DFT results

LDA run on hexagonal Ti2AlN (P6_3/mmc) finished: unit cell volume = 100.8 Å³, number of atoms in the cell = 8
r2SCAN run on hexagonal NaPt3Ga2 (P6/mmm) finished: unit cell volume = 105.9 Å³, number of atoms in the cell = 6, volume per atom = 17.65 Å³
TPSS run on cubic Li3SO4F (P-43m) finished: conventional cell volume = 92.97 Å³, number of formula units Z = 1
PBEsol run on CsCl-type YRh finished: volume of the conventional unit cell (Z = 1) = 38.82 Å³, volume per atom = 19.41 Å³
r2SCAN run on VNiSi (P63/mmc) finished: conventional cell volume (Z = 2) = 70.85 Å³
PET-OMat-S (machine-learned potential) run on Zn6S5Te (P3m1) finished: unit cell volume = 259.6 Å³, number of atoms in the cell = 12, volume per atom = 21.63 Å³
r2SCAN+rVV10 run on γ-SeO2 (Pmc2_1) finished: unit cell volume (Z = 8) = 333.6 Å³, volume per atom = 13.90 Å³
PET-OMat-S (machine-learned potential) run on trigonal RuAg4Cu5 (P3m1) finished: unit cell volume (Z = 1) = 145.2 Å³
r2SCAN run on SrCu2Ga2 (P4/nmm) finished: conventional cell volume = 187.6 Å³, number of formula units Z = 2
PBE run on BeDyFe12 (Fm-3c) finished: cell volume V (Z = 8) = 1443 Å³
r2SCAN+rVV10 run on hexagonal MoTe2 finished: unit-cell volume (Z = 2) = 154.1 Å³, volume per atom = 25.68 Å³
r2SCAN+rVV10 run on HgBeSe2 (P-4m2) finished: unit cell volume = 89.40 Å³, number of formula units Z = 1
PBE run on tetragonal TlNi2Se2 (I4/mmm) finished: conventional cell volume = 206.0 Å³, number of formula units Z = 2
PET-OMat-S (machine-learned potential) run on hexagonal AgIn (P-6m2) finished: unit-cell volume (2 atoms) = 42.93 Å³
r2SCAN run on Sr4TiNb3O12 (Im-3m) finished: unit-cell volume (Z = 2) = 514.8 Å³
r2SCAN run on hexagonal Ni3Ga2Ge (P6/mmm) finished: volume of the conventional unit cell = 83.28 Å³, number of atoms in the cell = 6, volume per atom = 13.88 Å³